Task: estimate the HSE06 result for amorphous Ga₁₅As₅Te₆₉.₆Se₁₀.₄ (remark: a learned potential made the glass).
Answer: calculated band gap E_g excluding band-tail states 1.275 eV